First-principles data

r2SCAN meta-GGA predicts that monoclinic La2B5 (space group C2/c) has a states at the Fermi level per eV per atom of its element (La 5d) of 0.49, a states at the Fermi level per eV per atom of its element (La 4f) of 0.075 and a states at the Fermi level per eV per atom of its element (B 2p) of 0.11.
r2SCAN meta-GGA gives zircon-type praseodymium orthovanadate an electron mass (in the ab plane) of 1.2 m_e and an electron mass (along c) of 0.96 m_e.
derived from a search for surface states (r²SCAN+rVV10) gives In3Ga3As2Se6 (space group Pm) a share of the crystal's semilocal gap that the face keeps of 5 %.
r2SCAN meta-GGA gives orthorhombic Sc3Mg2Zr3 (space group Immm) a resistivity times mean free path along worst axis of 64.4 ×10⁻¹⁶ Ω m².
r2SCAN meta-GGA predicts that orthorhombic CaLaPt2 (space group Amm2) has a density of 9.83 g/cm³, an energy above competing phases of -26 meV/atom, a cohesive energy of 5.49 eV/atom and a states at Fermi level of 0.48 per eV per atom.
r²SCAN+rVV10 predicts that Ga4BiAs3 (space group P-43m) has a density of 6.02 g/cm³, an energy above competing phases of 57 meV/atom, a cohesive energy of 3.26 eV/atom and a states at Fermi level of 0.00 per eV per atom.
r2SCAN meta-GGA predicts that ruthenium-site nickel in CsCl-type TiRu (1 in 16) has a density of states within about 0.4 eV of the Fermi level of 0.377 states/eV per atom.
r2SCAN meta-GGA gives tetragonal antimony (space group I4_1/amd) a density of 6.938 g/cm³, a mean distance to the nearest neighbour of 3.115 Å and a mean distance from Sb to its 6 nearest neighbours of 3.149 Å. In experiments on Sb (alpha (grey), rhombohedral, R-3m), the density is 6.68 g/cm³ (298 K).
DFT (PBEsol) gives orthorhombic MgPtZn (space group Imma) a bulk modulus of 129 GPa.
HSE06, on the structure from r²SCAN+U, of the electrons alone, at long wavelengths predicts that perovskite MnVO3 (space group Pnma) has a birefringence of 0.241 and a refractive index of 2.587.
the study of doping limits (r²SCAN+rVV10, against HSE06's band edges) gives orthorhombic Sc2TeSe2 (space group Immm) a n-type doping limit below the conduction-band bottom of -0.41 eV, a p-type doping limit above the valence-band top of 0.15 eV and a lower doping limit of -0.41 eV.
r2SCAN meta-GGA predicts that the (103) tetragonal Os2Al3 surface (space group I4/mmm) (top layer Al, then Os) has a tensile surface stress averaged over directions of 4.2 N/m.
r2SCAN meta-GGA gives trigonal TaCo3Ga2 (space group P-3m1) a mean Bader charge (Ta) of 1.14 e, a mean Bader charge (Co) of -0.51 e and a mean Bader charge (Ga) of 0.20 e.
r2SCAN meta-GGA gives fergusonite gadolinium niobate (at 300 K) a lattice thermal conductivity (a) of 4.9 W/(m K), a lattice thermal conductivity (b) of 3.8 W/(m K) and a lattice thermal conductivity (c) of 5.0 W/(m K).
r2SCAN meta-GGA gives Sc3Ru5Si2 (space group P4/mbm) a field gradient Vzz (Si) of 0.79 ×10²¹ V/m² and a field gradient's asymmetry (Si) of 0.23.
r2SCAN meta-GGA predicts that monoclinic GdY15O24 (space group C2) has a rms displacement along one axis at 298 K (Gd) of 0.062 Å, a rms displacement along one axis at 298 K (Y) of 0.063 Å and a rms displacement along one axis at 298 K (O) of 0.075 Å.